| Compound | Symmetry | Theory | Average Bader volume per Sr atom [Å³] | Average Bader volume per Rh atom [Å³] | Average Bader volume per Si atom [Å³] |
|---|---|---|---|---|---|
| SrRh$_{2}$Si$_{9}$ | No. 15 | r2SCAN | 19.0 | 19.1 | 16.5 |